DFT results

| crystal | symmetry | method | atomic volume [Å³/atom] |
|---|---|---|---|
| C₃₀H₁₆Cl₂CuN₄O₄ | No. 2 | r²SCAN+rVV10 | 10.4 |
| As₃PPu₄ | No. 221 | r2SCAN | 25.0 |